Computed values

beryllonite (BeNaPO4) in P2_1/c / DFT (PBEsol) / unit-cell volume (84 atoms): 905.5 Å³
PbNaBrF2 in P4mm / r2SCAN meta-GGA / unit cell volume (Z = 1): 112.8 Å³
RuScN in Pmma / r2SCAN meta-GGA / volume of the conventional unit cell: 946.9 Å³ / number of formula units Z: 26
CdCN2 in P-6m2 / r2SCAN+rVV10 / cell volume V: 51.40 Å³ / number of formula units Z: 1
TiPb2O6 in P4_2/mnm / r2SCAN+U / unit cell volume: 230.0 Å³ / number of formula units Z: 2
RhCa2H6 in Fm-3m / r2SCAN+rVV10 / unit-cell volume (Z = 4): 365.8 Å³
InV4GeC2 in P-6m2 / r2SCAN meta-GGA / unit cell volume (8 atoms): 99.76 Å³
CuAu-I-type Ga2SbAs / DFT-LDA / volume of the unit cell: 100.7 Å³ / number of formula units Z: 1
NbHfO4 in R-3m / SevenNet-l3i5 (machine-learned potential) / cell volume V (hexagonal axes, 36 atoms): 387.8 Å³ / volume per atom: 10.77 Å³
SnTiBa2O6 in Fm-3m / DFT (PBEsol) / unit cell volume (Z = 4): 530.3 Å³
MoCa3O6 in C2/m / PET-OMAD-S (machine-learned potential) / cell volume (Z = 2): 257.0 Å³
ZrTiPt2Si2 in P-4m2 / r2SCAN+D3(BJ) / cell volume: 106.1 Å³ / number of formula units Z: 1 / volume per atom: 17.68 Å³
SnPb4Se2Te3 in R-3m / CHGNet 0.3.0 (machine-learned potential) / conventional cell volume (hexagonal axes): 980.5 Å³ / number of formula units Z: 3
GeB3O6 in Pa-3 / r2SCAN meta-GGA / unit cell volume: 1074 Å³ / number of formula units Z: 8
KI2 in R-3m / optPBE-vdW / unit cell volume (hexagonal axes, 18 atoms): 977.2 Å³ / volume per atom: 54.29 Å³
Sc8TeS3 in I4mm / MACE-MPA-0 (machine-learned potential) / cell volume V: 521.8 Å³ / number of atoms in the cell: 24
CrB-type YSi in Cmcm / revPBE / unit cell volume: 176.3 Å³ / number of atoms in the cell: 8 / volume per atom: 22.04 Å³
Nb3W3Al2 in Pmm2 / DFT (PBEsol) / volume of the unit cell: 128.0 Å³ / number of atoms in the cell: 8
Zn7S6Se in R3m / DFT-LDA / unit-cell volume (hexagonal axes): 803.6 Å³ / number of atoms in the cell: 42
WCo3 in Pm-3n / HSE06 hybrid DFT / unit cell volume: 96.14 Å³ / number of formula units Z: 2 / volume per atom: 12.02 Å³
ScCuSe2 in C2/m / r2SCAN meta-GGA / cell volume: 331.8 Å³ / number of formula units Z: 4 / volume per atom: 20.74 Å³
cubic SnCsCl3 in Pm-3m / r2SCAN+rVV10 / volume of the conventional unit cell (5 atoms): 168.2 Å³ / volume per atom: 33.65 Å³
PbHgTe2 in P4/mmm / MS2 / unit-cell volume: 121.3 Å³ / number of atoms in the cell: 4
Bi4S5Te in C2/m / DFT (PBEsol) / volume of the unit cell: 600.7 Å³ / number of atoms in the cell: 20
K3HgInTeS3 in P21/c / r2SCAN meta-GGA / unit cell volume (Z = 4): 1148 Å³
Mo3WP6Sb2 in Cm / DFT (PBEsol) / unit-cell volume: 383.9 Å³ / number of atoms in the cell: 24
ScSi in Pnma / DFT-LDA / unit cell volume (8 atoms): 137.1 Å³
SiZr2TiO8 in I-4 / DFT (PBEsol) / unit cell volume (Z = 2): 245.5 Å³ / volume per atom: 10.23 Å³
TaSn2YN4 in P1 / r2SCAN+rVV10 / cell volume (80 atoms): 1396 Å³ / volume per atom: 17.45 Å³
NiZr4S8 in C2/m / DFT (PBEsol) / cell volume V: 498.6 Å³ / number of formula units Z: 2 / volume per atom: 19.18 Å³
VZn3O5 in P2_1 / r2SCAN+U / unit cell volume (Z = 4): 473.8 Å³ / volume per atom: 13.16 Å³
AgSe in Cccm / PET-OMAD-S (machine-learned potential) / unit cell volume (8 atoms): 195.7 Å³ / volume per atom: 24.46 Å³